At the WC level, intermetallic CrRu3 (Pm-3m) shows a volume of the unit cell of 52.07 Å³ and a number of formula units Z of 1.
According to DFT-r2SCAN, intermetallic Mg3MnCo4Ni (Imma) has a volume of the conventional unit cell of 494.3 Å³ and a number of atoms in the cell of 36.
According to DFT-r2SCAN, alpha-V2O5 (Pmmn) has a volume of the conventional unit cell of 175.7 Å³ and a number of atoms in the cell of 14.
According to DFT-r2SCAN, YMn2Si2 (yttrium manganese silicide) (I4/mmm) has a cell volume V of 158.0 Å³ and a number of formula units Z of 2.
According to DFT-r2SCAN, intermetallic Sc6FeIn2 (P-62m) has a volume of the unit cell of 202.1 Å³ and a number of formula units Z of 1.
At the MACE-MPA-0 (machine-learned potential) level, La2CoNiS6 (lanthanum cobalt nickel sulfide) (R-3) shows a cell volume (hexagonal axes) of 562.7 Å³ and a number of formula units Z of 3.
At the r2SCAN+rVV10 level, LiInSiTe4 (I-4) shows a unit cell volume of 464.8 Å³ and a number of atoms in the cell of 14.
According to DFT-PBE, Ba2ZnN2 (barium zinc nitride) (I4/mmm) has a unit cell volume of 228.5 Å³ and a number of formula units Z of 2.
At the r2SCAN+rVV10 level, Ba2YInSe5 (barium yttrium indium selenide) (Cmc21) shows a unit cell volume (36 atoms) of 1070 Å³.
At the r2SCAN+rVV10 level, Hg3BeS4 (mercury beryllium sulfide) (I-42m) shows a unit-cell volume of 353.6 Å³, a number of formula units Z of 2 and a volume per atom of 22.10 Å³.
According to DFT-PBE, hexagonal NaW3O9 (P6/mmm) has a unit cell volume (Z = 1) of 184.9 Å³ and a volume per atom of 14.22 Å³.
According to DFT-r2SCAN, Ti5FeRh6 (Immm) has a unit cell volume (Z = 2) of 346.6 Å³.
At the DFT-HSE06 level, Hg2MgSeTe2 (P3m1) shows a conventional cell volume (6 atoms) of 194.4 Å³.
According to r2SCAN+U, K2NiOsO6 (potassium nickel osmium oxide) (Fm-3m) has a volume of the unit cell of 483.6 Å³ and a number of atoms in the cell of 40.
According to PET-OMat-S (machine-learned potential), zincblende AlP has a cell volume V of 167.1 Å³ and a number of atoms in the cell of 8.
According to DFT-PBEsol, Sc4S3 (Cmmm) has a unit-cell volume of 260.2 Å³ and a number of formula units Z of 2.